Calculated properties

When SrNi2Zn3 in P6/mmm is calculated with HSE12s, the density of states within about 0.4 eV of the Fermi level is 0.403 states/eV per atom.
When neutral V<sub>Ga</sub> in GaZnBa in Pnma, #62 (24-atom cell) is calculated with r2SCAN, the density of states within about 0.4 eV of the Fermi level is 0.553 states/eV per atom.
When V<sub>2</sub>NbSe<sub>4</sub>Te<sub>2</sub> in P3m1, #156 (spins alternating (11-20) planes) is calculated with rev-vdW-DF2, the density of states within about 0.4 eV of the Fermi level is 0.844 states/eV per atom, the largest spin moment on one atom is 0.318 μB and the energy relative to the ferromagnetic start is -8.69 meV per V atom.
We ran r2SCAN on InFeMn in Pnma, #62 and found that its density of states within about 0.4 eV of the Fermi level is 0.523 states/eV per atom, its spin polarisation near the Fermi level is -40.17 %, its shear modulus (Hill average) is 40.82 GPa, its Young's modulus (Hill average) is 107.6 GPa, its largest spin moment on one atom is 3.730 μB and its Poisson's ratio (Hill average) is 0.318.
We ran OFR2 on RuMn in Pmma, #51 and found that its density of states within about 0.4 eV of the Fermi level is 1.088 states/eV per atom.
We ran PBEsol on Co<sub>7</sub>Ge<sub>4</sub> in P-6m2, #187 and found that its density of states within about 0.4 eV of the Fermi level is 1.201 states/eV per atom, its spin polarisation near the Fermi level is -26.36 % and its largest spin moment on one atom is 1.006 μB.
We ran PBEsol on neutral V<sub>Ni</sub> in NiBa<sub>4</sub> in Fdd2, #43 (30-atom cell) and found that its density of states within about 0.4 eV of the Fermi level is 1.077 states/eV per atom.
We ran rev-vdW-DF2 on Al<sub>3</sub>RuTa<sub>2</sub> in P6<sub>3</sub>/mmc, #194 and found that its density of states within about 0.4 eV of the Fermi level is 0.646 states/eV per atom.